SiC (space group Aem2)
functional: r2SCAN
unit cell volume (Z = 12): 264.0 Å³

hexagonal close-packed Zr
functional: r2SCAN
unit cell volume: 46.97 Å³
number of atoms in the cell: 2

B8 AlP
functional: r2SCAN
unit cell volume: 63.96 Å³
number of formula units Z: 2
volume per atom: 15.99 Å³

Ga2AlTiO6 (space group R3)
functional: MACE-MPA-0 (machine-learned potential)
unit cell volume (hexagonal axes, 30 atoms): 297.0 Å³
volume per atom: 9.898 Å³

Al2In2Si11C11O6 (space group P3m1)
functional: r2SCAN+rVV10
unit cell volume (32 atoms): 342.4 Å³

ferroelectric LiNbO3 (space group R3c)
functional: PET-OMAD-S (machine-learned potential)
unit cell volume (hexagonal axes): 315.5 Å³
number of formula units Z: 6

Ba2PtCu (space group R3m)
functional: PBEsol
unit cell volume (hexagonal axes, Z = 3): 422.5 Å³

C15 Pt2Tm
functional: optB88-vdW
unit cell volume (Z = 8): 445.9 Å³

Hf2Ni3Si4 (space group Cmce)
functional: r2SCAN
unit cell volume: 476.4 Å³
number of atoms in the cell: 36

YIrGe2 (space group Cmcm)
functional: HSE06
unit cell volume: 309.3 Å³
number of atoms in the cell: 16
volume per atom: 19.33 Å³

Cu2In5GaP4S4 (space group I-42m)
functional: PBEsol
unit cell volume: 713.1 Å³
number of atoms in the cell: 32
volume per atom: 22.29 Å³

PtP2 (space group P-3m1)
functional: r2SCAN+D3(BJ)
unit cell volume: 43.62 Å³
number of atoms in the cell: 3
volume per atom: 14.54 Å³